Simulation summary

## Sc2RhPuO8 [Cmmm]
DFT (r2SCAN) results
magnetic moment per atom: 0.00 μB/atom

## AgIn0.9Ga0.1Te2 [I-42d], random alloy
r2SCAN+rVV10 results
ΔH_mix: 1.0 meV atom⁻¹
interaction parameter Ω: 0.043 eV per shared site
mass density: 5.94 g/cc
volume in excess of the Vegard's law prediction: 0.0 %

## C9H4FeN2O4(10-3) surface [P2_1/c], terminated by O (out of ON), with H, C (out of FeC2ON), half a plane of C4O2H2, FeCON (out of FeC2ON), C2OH, ON, C6H2, N (out of ON) and C2OH beneath
r2SCAN+rVV10 results
outward displacement of the outermost O atoms relative to the slab centre: -0.06 Å

## Sr2P2S6 [P2_1/c], holes
HSE06 + spin-orbit coupling results
Seebeck coefficient α for a doping density of 1e+18/cm³ at 600 K: 735 μV/K
Seebeck coefficient α for a doping density of 1e+19/cm³ at 600 K: 536 μV/K
Seebeck coefficient α for a doping density of 1e+20/cm³ at 600 K: 339 μV/K
Seebeck coefficient α for a doping density of 1e+21/cm³ at 600 K: 145 μV/K

## MgZrIrAl [F-43m]
DFT (r2SCAN) results
conduction-band density-of-states effective mass: 2.7 m_e
effective density of states at the conduction band edge at room temperature: 1.1e+20 per cm³
splitting between the lowest and second-lowest conduction bands: 0.39 eV
effective mass of holes: 0.81 m_e
valence-band density-of-states effective mass: 3.2 m_e
effective density of states in the valence band at room temperature: 1.4e+20 per cm³

## K2(N3)I [P4/mbm]
DFT (r2SCAN) results
electron effective mass m*: 0.77 m_e

## Zn4P6N12Te [I-43m], electrons
r2SCAN + spin-orbit coupling results
Seebeck coefficient α for a doping density of 1e+18/cm³ at 900 K: -729 μV/K
Seebeck coefficient α for a doping density of 1e+19/cm³ at 900 K: -531 μV/K
Seebeck coefficient α for a doping density of 1e+20/cm³ at 900 K: -335 μV/K
Seebeck coefficient α for a doping density of 1e+21/cm³ at 900 K: -155 μV/K

## Sr3P4 [Fdd2], sulfur incorporated on the phosphorus sublattice (S_P), site 16b at 0.09 0.17 0.99, in the growth that favours it most
r2SCAN+rVV10 with HSE06 band edges results
ΔE_f(q = +1) with the Fermi energy at the VBM: 0.65 eV
ΔE_f(q = 0) with the Fermi energy at the VBM: 1.19 eV
ΔE_f(q = -1) with the Fermi energy at the VBM: 2.13 eV